First-principles data

## Cm(H2PO2)3·H2O (P-1)
r2SCAN+rVV10 results
hull distance: 49 meV atom⁻¹
crystal binding energy relative to isolated atoms: 4.30 eV per atom
ρ_calc: 3.67 g/cm3
M_tot: 7 μB per formula unit
E_form (SOC): -1.487 eV per atom

## Ca2Sn2S5 (Cmc21)
r2SCAN+rVV10 results
hull distance: 108 meV atom⁻¹
crystal binding energy relative to isolated atoms: 4.26 eV per atom
ρ_calc: 3.51 g/cm3
E_form (SOC): -1.284 eV per atom

## NaCdP (No. 62)
r2SCAN results
hull distance: 0.0 meV atom⁻¹
crystal binding energy relative to isolated atoms: 2.30 eV per atom
ρ_calc: 4.41 g/cm3

## Sr3HfTi2O9 (No. 164)
r2SCAN results
hull distance: 18 meV atom⁻¹
crystal binding energy relative to isolated atoms: 6.61 eV per atom
ρ_calc: 6.00 g/cm3
E_form (SOC): -3.501 eV per atom

## SrYAuSe3 (No. 12)
r2SCAN+rVV10 results
hull distance: 85 meV atom⁻¹
crystal binding energy relative to isolated atoms: 4.69 eV per atom
ρ_calc: 6.61 g/cm3
E_form (SOC): -1.650 eV per atom

## IrSI (Pmmn)
r2SCAN+rVV10 results
hull distance: 73 meV atom⁻¹
crystal binding energy relative to isolated atoms: 4.34 eV per atom
ρ_calc: 7.82 g/cm3
E_form (SOC): -0.291 eV per atom

## Li3PSe4 (P-43m)
r2SCAN+rVV10 results
hull distance: 57 meV atom⁻¹
crystal binding energy relative to isolated atoms: 3.25 eV per atom
ρ_calc: 2.57 g/cm3

## K3AgF7 (No. 8)
r2SCAN results
hull distance: 43 meV atom⁻¹
crystal binding energy relative to isolated atoms: 3.19 eV per atom
ρ_calc: 3.22 g/cm3

## Y2HgO4 (No. 12)
r2SCAN results
hull distance: 0.0 meV atom⁻¹
crystal binding energy relative to isolated atoms: 5.76 eV per atom
ρ_calc: 7.08 g/cm3
E_form (SOC): -2.902 eV per atom

## Ta2O5 (No. 8)
r2SCAN results
hull distance: 56 meV atom⁻¹
crystal binding energy relative to isolated atoms: 7.34 eV per atom
ρ_calc: 8.20 g/cm3
E_form (SOC): -3.029 eV per atom
observed: Ta2O5 (phase not stated): density 8.2 g/cm³ (printed as specific gravity), formation enthalpy -2100 kJ/mol (298 K); Ta2O5 (rhombic): cohesive energy 7.1745 eV per atom (0 K)

## Ca2SnO4 (No. 74)
r2SCAN results
hull distance: 77 meV atom⁻¹
crystal binding energy relative to isolated atoms: 5.34 eV per atom
ρ_calc: 4.26 g/cm3
E_form (SOC): -2.651 eV per atom

## Ba2Ni2ClF7 (No. 11)
r2SCAN+U results
hull distance: 0.0 meV atom⁻¹
ρ_calc: 5.00 g/cm3

## Mn(C3H6O)2(SCN)2 (No. 2)
r2SCAN+rVV10 results
hull distance: 195 meV atom⁻¹
crystal binding energy relative to isolated atoms: 4.52 eV per atom
ρ_calc: 1.57 g/cm3

## KCu2P (No. 141)
r2SCAN results
hull distance: 86 meV atom⁻¹
crystal binding energy relative to isolated atoms: 3.24 eV per atom
ρ_calc: 3.47 g/cm3

## C14H12BrClOS (No. 1)
r2SCAN+rVV10 results
hull distance: 208 meV atom⁻¹
crystal binding energy relative to isolated atoms: 4.88 eV per atom
ρ_calc: 1.71 g/cm3

## NbP2NCl12 (No. 15)
r2SCAN+rVV10 results
hull distance: 0.0 meV atom⁻¹
crystal binding energy relative to isolated atoms: 3.29 eV per atom
ρ_calc: 2.42 g/cm3

## FrMoF4 (No. 127)
r2SCAN+U results
hull distance: 0.0 meV atom⁻¹
ρ_calc: 5.82 g/cm3
E_form (SOC): -2.902 eV per atom

## Li2CuBr3 (No. 44)
r2SCAN results
hull distance: 23 meV atom⁻¹
crystal binding energy relative to isolated atoms: 3.11 eV per atom
ρ_calc: 3.64 g/cm3

## Cu2FeSbO6 (No. 1)
r2SCAN+U results
hull distance: 88 meV atom⁻¹
ρ_calc: 6.27 g/cm3
E_form (SOC): -1.262 eV per atom

## C13H10O4 (P-1)
r2SCAN+rVV10 results
hull distance: 221 meV atom⁻¹
crystal binding energy relative to isolated atoms: 5.28 eV per atom
ρ_calc: 1.52 g/cm3

## KPuV2O8 (No. 12)
r2SCAN+U results
hull distance: 51 meV atom⁻¹
ρ_calc: 4.07 g/cm3

## α-PdCl2
r2SCAN+rVV10 results
hull distance: 36 meV atom⁻¹
crystal binding energy relative to isolated atoms: 3.03 eV per atom
ρ_calc: 4.38 g/cm3
observed: density 4 g/cm³ (rhombic); PdCl2 (phase not stated): cohesive energy 2.83 eV per atom (heats of formation)

## MgPtNpO6 (P-31c)
r2SCAN results
hull distance: 41 meV atom⁻¹
crystal binding energy relative to isolated atoms: 5.39 eV per atom
ρ_calc: 8.53 g/cm3
E_form (SOC): -2.230 eV per atom

## C10H11NO3S (No. 2)
r2SCAN+rVV10 results
hull distance: 226 meV atom⁻¹
crystal binding energy relative to isolated atoms: 4.82 eV per atom
ρ_calc: 1.56 g/cm3

## Mn2O(PO4) (Pnnm)
r2SCAN+U results
hull distance: 6 meV atom⁻¹
ρ_calc: 3.49 g/cm3

## C19H15N2P (No. 2)
r2SCAN+rVV10 results
hull distance: 214 meV atom⁻¹
crystal binding energy relative to isolated atoms: 5.23 eV per atom
ρ_calc: 1.34 g/cm3

## CsH2 (No. 12)
r2SCAN results
hull distance: 16 meV atom⁻¹
crystal binding energy relative to isolated atoms: 1.94 eV per atom
ρ_calc: 2.89 g/cm3

## K2Hg(NO3)2 (No. 12)
r2SCAN results
hull distance: 62 meV atom⁻¹
crystal binding energy relative to isolated atoms: 3.52 eV per atom
ρ_calc: 3.07 g/cm3
E_form (SOC): -0.892 eV per atom

## Bi2Sn6Se9 (No. 63)
r2SCAN+rVV10 results
hull distance: 34 meV atom⁻¹
crystal binding energy relative to isolated atoms: 3.39 eV per atom
ρ_calc: 6.50 g/cm3
E_form (SOC): -0.399 eV per atom
observed: Bi2Sn6Se9 (orthorhombic): density 6.51 g/cm³ (calculated from X-ray cell)

## Ba2MgFe2B2P4O18 (P-1)
r2SCAN+U results
hull distance: 22 meV atom⁻¹
ρ_calc: 3.97 g/cm3

## SiAs (No. 36)
r2SCAN+rVV10 results
hull distance: 0.0 meV atom⁻¹
crystal binding energy relative to isolated atoms: 4.05 eV per atom
ρ_calc: 3.72 g/cm3
observed: SiAs (C2/m): density 3.76 g/cm³

## La3AgSiS7 (No. 173)
r2SCAN results
hull distance: 0.0 meV atom⁻¹
crystal binding energy relative to isolated atoms: 5.20 eV per atom
ρ_calc: 4.65 g/cm3